First-principles data

CuNiRh4 in P3m1, no. 156 was studied in WC (remark: another spin order may be lower), where its magnetic moment equals 1.54 μB/formula unit.

Within r²SCAN, Al7Zn8Mo3V2 in I4/mmm, no. 139 is found to have a magnetic moment of 0.00 μB/formula unit.

Ba3PON3 in P213, no. 198 was studied in r²SCAN, where its magnetic moment equals 0.00 μB/formula unit.

Ni2Fe in Cmcm, no. 63 was studied in GGA-PBE, where its magnetic moment equals 4.06 μB/formula unit.

Within GGA-PBE, Bi4Cr8Ba3 in P63mc, no. 186 (remark: another spin order may be lower) is found to have a magnetic moment of 9.02 μB/formula unit.

Within r²SCAN, L21 GaCo2Sc is found to have a magnetic moment of 0.00 μB/formula unit.

Within r²SCAN, MnPd4Au in C2/m is found to have a magnetic moment of 0.00 μB/formula unit.

VPtO4 in I41md was studied in TASK (remark: not the ground state), where its magnetic moment equals 0.00 μB/formula unit.

V2CH in R-3m was studied in GGA-PBE, where its magnetic moment equals 0.00 μB/formula unit.

Within r²SCAN, Al2AuPd4Y in I4/mmm, no. 139 is found to have a magnetic moment of 0.00 μB/formula unit.

Within GGA-PBE, MnCr2B in Pnma, no. 62 is found to have a magnetic moment of 0.00 μB/formula unit.

Within r²SCAN, TiIn2OBr4 in P4mm, no. 99 is found to have a magnetic moment of 0.00 μB/formula unit.

PuInCsSe3 in P21/m, no. 11 was studied in r²SCAN+rVV10, where its magnetic moment equals 4.65 μB/formula unit.

Within r²SCAN+U, FeY2SbO7 in Imma, no. 74 is found to have a magnetic moment of 0.00 μB/formula unit.

Ti3CrS6 in R-3, no. 148 was studied in r²SCAN, where its magnetic moment equals 0.00 μB/formula unit.

In2RhGd in Cmcm, no. 63 was studied in r²SCAN, where its magnetic moment equals 7.4 μB/formula unit.